Computed values

r2SCAN gives monoclinic TaNiO4 (P2/c, no. 13) a unit cell volume of 123.5 Å³ and a number of formula units Z of 2.